Simulation summary

According to r2SCAN, actinium oxychloride (AcOCl) in P4/nmm, #129 has a unit cell volume of 129.4 Å³, a number of atoms in the cell of 6 and a volume per atom of 21.57 Å³.

At the PBE+U level, brownmillerite Sr2ScFeO5 shows a unit-cell volume of 530.6 Å³ and a number of formula units Z of 4.

According to PBEsol, Hf6ReZn5 in Cmmm, #65 has a conventional cell volume (24 atoms) of 415.4 Å³.

According to rigid-ion Morse (force field), zinc-blende magnesium monoxide has a unit cell volume (Z = 4) of 97.00 Å³.